Cu3Bi2PS6 (P-3m1) / SevenNet-l3i5 (machine-learned potential) / cell volume V 219.9 Å³ / number of atoms in the cell 12
HfZrSiP (R3m) / LAK / unit-cell volume (hexagonal axes, Z = 3) 235.0 Å³
Sc4Ag2AuIn (R-3m) / r²SCAN / unit cell volume (hexagonal axes) 488.9 Å³ / number of formula units Z 3
SrSeO4 (I41/amd) / r²SCAN / volume of the unit cell (Z = 4) 372.0 Å³
Ti4Cu5Ni (P4/mmm) / MACE-MPA-0 (machine-learned potential) / unit cell volume (Z = 1) 139.8 Å³
MnRu4 (R-3m) / r²SCAN / cell volume V (hexagonal axes) 202.5 Å³ / number of atoms in the cell 15
KTaS3 (Pnma) / r²SCAN+rVV10 / unit cell volume 459.2 Å³ / number of formula units Z 4 / volume per atom 22.96 Å³
Hf2SiGeO8 (I-4m2) / HISS / unit cell volume 265.9 Å³ / number of formula units Z 2
KLiPaSe3 (Cmcm) / r²SCAN+rVV10 / unit-cell volume 656.6 Å³ / number of formula units Z 4 / volume per atom 27.36 Å³
ordered Sc0.75In0.25N (P-43m) / PET-MAD-S 1.6 (machine-learned potential) / volume of the unit cell (8 atoms) 118.4 Å³ / volume per atom 14.80 Å³
ordered Sn0.5Ge0.5Se0.75Te0.25 (Pm) / rVV10 / unit cell volume (8 atoms) 228.3 Å³
C5H4N2O3Se2 (P-1) / HSE06+D3 / unit-cell volume (32 atoms) 386.9 Å³ / volume per atom 12.09 Å³